{"compound": "Au5Sb", "space_group": "C2/m", "method": "r²SCAN", "energy above the hull (EAH) [meV/atom]": 102, "cohesive energy Ec [eV per atom]": 3.19, "D(EF) [per eV per atom]": 0.36, "band-structure Sommerfeld coefficient γ_band [mJ/(mol K²)]": 5.16, "mass density [g/cm3]": 16.33, "DFT+SOC formation energy [eV per atom]": 0.099}